Calculated properties

Formula, Symmetry, Case, Theory, Result
HfZrZn2Ga2, P-3m1, -, r2SCAN, states at the Fermi level 0.33 per eV per atom
Ba2SiSe4, P2_1/m, valence-band holes, HSE06 with spin–orbit coupling, Seebeck coefficient at 600 K (doping 1e+18 per cm³) 629 μV/K; Seebeck coefficient at 600 K (doping 1e+19 per cm³) 431 μV/K; Seebeck coefficient at 600 K (doping 1e+20 per cm³) 240 μV/K; Seebeck coefficient at 600 K (doping 1e+21 per cm³) 80 μV/K
yttrium disilicide, P6/mmm, "In replacing Y (InY), 1 in every 8 substituted", HISS, density of states within about 0.4 eV of the Fermi level 0.449 states/eV per atom
Ti4Mo, I4/m, +1.5% uniaxial strain along [100], r2SCAN, lattice constant c 3.202 Å; density 5.654 g/cm³; mean distance to the nearest neighbour 2.659 Å; shortest distance from Mo to its first shell of neighbours 2.636 Å; longest distance from Mo to its first shell of neighbours 2.695 Å; mean transverse strain -0.598 %
CaPd12B4, Im-3, -, r2SCAN, permittivity at 633 nm (ε1) -4.6; permittivity at 633 nm (ε2) 23
Ti2AlO, P63/mmc, -, r2SCAN, mean Bader basin volume (Ti) 11.1 Å³; mean Bader basin volume (Al) 18.8 Å³; mean Bader basin volume (O) 10.1 Å³
InMo4Se8, F-43m, -, r2SCAN, field gradient Vzz (In) 1.41 ×10²¹ V/m²; field gradient's asymmetry (In) 0.41; quadrupole coupling size (In) 26.3 MHz; highest NQR line (In) 4.32 MHz; field gradient Vzz (Mo) -2.47 ×10²¹ V/m²; field gradient's asymmetry (Mo) 0.58
potassium lead copper nitrite, Fmmm, -, r2SCAN, mean phonon frequency (K) 70 cm-1; mean phonon frequency (Pb) 74 cm-1; mean phonon frequency (Cu) 169 cm-1; mean phonon frequency (N) 712 cm-1; mean phonon frequency (O) 417 cm-1